Calculated properties

rubidium hydrogen selenate [P2₁2₁2₁]; DFT-r2SCAN; mean phonon frequency (Rb): 75 cm-1; mean phonon frequency (H): 1566 cm-1; mean phonon frequency (Se): 317 cm-1; mean phonon frequency (O): 429 cm-1
Ge₂CdO₂I₂ [C2/m]; rVV10; formation energy: -1.1 eV/atom
ScInZr2B4 [Cmmm]; MACE-MPA-0 (machine-learned potential); lowest optical phonon at the zone centre (negative if imaginary): 64.69 cm⁻¹
CaPtAl [Pnma]; DFT-r2SCAN; elastic constant (C11): 127 GPa; elastic constant (C12): 73.0 GPa; elastic constant (C13): 65.9 GPa; elastic constant (C22): 125 GPa; elastic constant (C23): 80.2 GPa; elastic constant (C33): 123 GPa
MoVP₂ [Pmc2₁]; N12; density of states within about 0.2 eV of the Fermi level: 0.596 states/eV per atom
RuGdO₃ perovskite; DFT-r2SCAN; mean spins with what they induce (Gd): 7 μB; mean spins with what they induce (Ru): 1 μB
Be₂Mg₄CaSr₂N₆ [Cm]; HSEsol; calculated band gap: 2.8 eV
CaPbMnSe3 [Cmcm]; r2SCAN+rVV10; mean Bader charge (Ca): 1.48 e; mean Bader charge (Pb): 1.03 e; mean Bader charge (Mn): 0.99 e; mean Bader charge (Se): -1.17 e
BaPd2Ga [R-3m], (11-20) surface, 6.6 Å film; DFT-r2SCAN; mean distance to the nearest neighbour: 2.695 Å; distance between the film's outermost nuclei: 4.834 Å; shortest distance between two atoms: 2.515 Å
Au3Zn [I4/mmm]; DFT-HSE06 (remark: without LO-TO splitting); highest zone-center phonon: 142 cm-1
GaBa₆Si₂ [Immm]; DFT-r2SCAN; formation energy: -0.3 eV/atom
CaGeSiO₅ [C2/c], Li_Ca defect; DD-RSH-CAM (remark: further charges may be stable); transition level above valence band (0/-1): 2.51 eV; transition level below conduction band (0/-1): 5.17 eV
Ba₃RhC₃N₃ [P6₃/m]; DFT-r2SCAN; electrons per atom (filled shells, N 2p): 3.9; band centre from the valence band top (filled shells, N 2p): -5.49 eV
Hf₂Y₃N₅ [C2/m]; DFT-r2SCAN; density: 8.73 g/cm³; energy above competing phases: 4 meV/atom; cohesive energy: 6.88 eV/atom; states at Fermi level: 0.19 per eV per atom
Nb2MoSn [P42/mmc]; DFT-r2SCAN; bulk modulus: 191 GPa
amorphous HfO2, In on Hf's site, mean over sites, Fermi level at the valence band's top, against tetragonal In and hcp Hf; DFT-r2SCAN (remark: the same calculation in HSE06 failed its lab check; a learned potential made the glass); formation energy (charge 0): 7.76 eV; formation energy (charge -1): 7.97 eV; formation energy (charge -2): 11.97 eV; formation energy (charge -3): 15.17 eV
SnHg₂SiP₄ [I4̄], holes; HSE06 + spin-orbit coupling; Seebeck coefficient at 300 K (doping 1e+18 per cm³): 511 μV/K; Seebeck coefficient at 300 K (doping 1e+19 per cm³): 322 μV/K; Seebeck coefficient at 300 K (doping 1e+20 per cm³): 162 μV/K; Seebeck coefficient at 300 K (doping 1e+21 per cm³): 55 μV/K
Sc4HfN4 [R-3m]; G0W0@r2SCAN; lifetime of electrons at 2 eV by G0W0: 3.6 fs; inelastic mean free path of electrons at 2 eV by G0W0: 1.4 nm; inelastic mean free path of electrons at 5 eV by G0W0: 0.3 nm; lifetime of holes at 2 eV by G0W0: 2.7 fs; inelastic mean free path of holes at 2 eV by G0W0: 0.5 nm
LaAg2Al5 [Immm]; DFT-r2SCAN; states at the Fermi level: 0.33 per eV per atom
PdGeBi [C2/m]; DFT-r2SCAN; plasma frequency: 4.80 eV; rms Fermi velocity: 7.62 ×10⁵ m/s; resistivity times mean free path: 17.1 ×10⁻¹⁶ Ω m²; lowest plasma frequency: 4.31 eV; highest plasma frequency: 5.47 eV; resistivity times mean free path along best axis: 13.5 ×10⁻¹⁶ Ω m²
CsHSe [R3m], V_H× defect, 36-atom supercell; r2SCAN+D3(BJ); calculated widest gap near the Fermi level: 2.449 eV; calculated gap between filled and empty levels: 0.662 eV
inverse spinel magnesium indium oxide [P4₁22], (001) face, atoms: as cut, against: water; r2SCAN+rVV10; surface semilocal ionisation energy: 5.87 eV; surface semilocal electron affinity: 3.78 eV
aluminum arsenate [P2₁]; DFT-PBEsol; formation energy: -2.0 eV/atom [experiment: AlAsO4 (P3121): formation enthalpy = -1431.1 kJ/mol (298.15 K)]
Ni₄Ti₄Ge₇ [I4/mmm]; DFT-r2SCAN; elastic constant (C11): 293 GPa; elastic constant (C12): 103 GPa; elastic constant (C13): 90.4 GPa; elastic constant (C33): 285 GPa; elastic constant (C44): 75.2 GPa; elastic constant (C66): 89.0 GPa